DFT results

Compound	Symmetry	Functional	Remark	Result
C16H12Mn3N2O16	P-1	r²SCAN+rVV10	-	total magnetic moment 0.00 μB/formula unit
Fr2MnI2Cl4	I4/mmm, tetragonal	PBEsol+SOC	another spin order may be lower	total magnetic moment 3.08 μB per formula unit
ZrTa2Mo	Fm-3m, cubic	r²SCAN+rVV10	-	net magnetic moment 0.00 μB/formula unit
Pb2Bi2Se5	P-3m1, trigonal	r²SCAN+rVV10	-	total magnetic moment 0.00 μB per formula unit